Computed values

| Formula | Functional | Remark | Electron barrier [eV] | Hole barrier [eV] |
|---|---|---|---|---|
| zirconium(0001) (P63/mmc) on a zinc gallate (111) (Fd-3m) substrate | r2SCAN+rVV10 with HSE06 band edges | this method failed a lab check: a barrier's change between two metals on one substrate | 0.105 | 4.31 |
| holmium arsenide (100) (Fm-3m) on a SrIn2P2(0001) (P63/mmc) substrate | r2SCAN+rVV10 with HSE06 band edges | this method failed a lab check: a barrier's change between two metals on one substrate; 4f levels left out | 0.791 | 0.212 |
| dihafnium silicide (001) (I4/mcm) on a titanium trisulfide (10-1) (P21/m) substrate | r2SCAN+rVV10 with HSE06 band edges | this method failed a lab check: a barrier's change between two metals on one substrate | 0.273 | 0.813 |
| indium(001) (I4/mmm) on an aluminum nitride (11-20) (P63mc) substrate | r2SCAN+rVV10 with HSE06 band edges | this method failed a lab check: a barrier's change between two metals on one substrate | 2.43 | 3.22 |
| lead(110) (Fm-3m) on a SrCu2O2(100) (I41/amd) substrate | r2SCAN+rVV10 with HSE06 band edges | this method failed a lab check: a barrier's change between two metals on one substrate | 1.54 | 1.56 |
| Fd-3m PrMg2(111) on P63mc GaN(10-10) | r2SCAN+rVV10 with HSE06 band edges | this method failed a lab check: a barrier's change between two metals on one substrate; 4f levels left out | 0.622 | 2.58 |
| silver(111) (Fm-3m) on a rubidium tetrafluoroaluminate (001) (P4/mbm) substrate | r2SCAN+rVV10 with HSE06 band edges | this method failed a lab check: a barrier's change between two metals on one substrate | 6.29 | 3.37 |
| copper(100) (Fm-3m) on a CsHgF3(100) (Pm-3m) substrate | r2SCAN+rVV10 with HSE06 band edges | this method failed a lab check: a barrier's change between two metals on one substrate | -0.0521 | 2.38 |
| erbium/CdZnTe2(001) | r2SCAN with HSE06 band edges | this method failed a lab check: a barrier's change between two contacts on one III–V crystal; this method failed a lab check: a barrier's change between two nitrides or other such compounds on Si or Ge; 4f levels left out | 0.28 | 1.20 |